DFT results

Rb₂CrO₃ (Cmcm, orthorhombic) by r²SCAN+U → unit cell volume 477.1 Å³, number of formula units Z 4, volume per atom 19.88 Å³